DFT results

When AgNbSe2 (space group P63mc) is calculated with r2SCAN, the unit cell volume is 166.0 Å³, the number of atoms in the cell is 8 and the volume per atom is 20.75 Å³. When Hf3Sn (space group Cmcm) is calculated with PBEsol, the unit cell volume is 333.9 Å³, the number of formula units Z is 4 and the volume per atom is 20.87 Å³. We ran r²SCAN0 on F32MnSr3Y8 (space group Pm) and found that its conventional cell volume is 566.7 Å³ and its number of atoms in the cell is 44. When BaLaN4Tc (space group P21/m) is calculated with r2SCAN, the unit cell volume (Z = 2) is 259.6 Å³ and the volume per atom is 18.54 Å³. When Na3SrTaO5 (space group P-1) is calculated with r2SCAN, the unit-cell volume (Z = 2) is 267.6 Å³. When Lu2PbS4 (space group Pnma) is calculated with r²SCAN+rVV10, the volume of the conventional unit cell is 653.0 Å³ and the number of formula units Z is 4. We ran LDA on Al3Ga2Ti (space group P-4m2) and found that its cell volume is 96.63 Å³ and its number of formula units Z is 1. When Sc2ZrPd (space group P4/mmm) is calculated with SevenNet-0 (machine-learned potential) (remark: doubtful: it relaxed to a cell whose proportions differ from the given one's by over 8%), the unit cell volume is 84.87 Å³ and the number of atoms in the cell is 4. We ran r²SCAN+SOC on Rh3Zn5 (space group Cmmm) and found that its cell volume is 214.8 Å³, its number of formula units Z is 2 and its volume per atom is 13.43 Å³. We ran r2SCAN on CdLi3Ni4Sc8 (space group I4/mmm) and found that its volume of the conventional unit cell (Z = 2) is 599.1 Å³. When CdCsHSe2 (space group Cmme) is calculated with r²SCAN+rVV10, the conventional cell volume is 535.2 Å³ and the number of atoms in the cell is 20. We ran BEEF-vdW on La2LuNi2 (space group Cmmm) and found that its cell volume is 249.1 Å³ and its number of atoms in the cell is 10. When CuYZn (space group Cmcm) is calculated with PET-OMAD-S (machine-learned potential), the unit cell volume is 214.9 Å³ and the number of formula units Z is 4. When Si3C (space group R-3m) is calculated with LDA, the cell volume (hexagonal axes) is 339.0 Å³ and the number of formula units Z is 6. When AgF2LaO (space group Pnma) is calculated with r2SCAN, the unit-cell volume (Z = 4) is 342.2 Å³. We ran LDA on theta-CuGa2 (space group P4/mmm) and found that its unit cell volume (3 atoms) is 44.05 Å³ and its volume per atom is 14.68 Å³. When AsCs2PSr2 (space group P4mm) is calculated with r2SCAN, the conventional cell volume is 242.5 Å³ and the number of atoms in the cell is 6. We ran optPBE-vdW on Ge3PbSiSn7 (space group P3m1) and found that its cell volume is 393.6 Å³ and its number of formula units Z is 1. We ran rev-vdW-DF2 on C2N2 (space group Pbca) and found that its unit cell volume is 261.5 Å³, its number of atoms in the cell is 16 and its volume per atom is 16.35 Å³. When Au6BaPd6 (space group Immm) is calculated with r2SCAN, the volume of the unit cell (26 atoms) is 474.0 Å³. We ran r2SCAN on Li4Ti3O8 (space group C2) and found that its conventional cell volume is 285.6 Å³, its number of atoms in the cell is 30 and its volume per atom is 9.520 Å³. When Ta4NbVC3 (space group P3m1) is calculated with r2SCAN, the unit cell volume (Z = 1) is 120.6 Å³. When YRu2Si2 (space group I4/mmm) is calculated with PBE, the cell volume (Z = 2) is 167.5 Å³ and the volume per atom is 16.75 Å³. We ran r²SCAN+rVV10 on Mo3Se3Tl (space group P63/m) and found that its volume of the unit cell is 313.3 Å³ and its number of formula units Z is 2.